DFT (PBEsol) gives tetragonal La$_2$CoO$_4$ (I4/mmm) (remark: doubtful) a formation energy from the elements of -2.7 eV/atom.

HSE06 hybrid DFT predicts that a substitutionally disordered alloy of LuV0.25As0.75O4 (I41/amd) has a calculated band gap E$_g$ of 5.2 eV.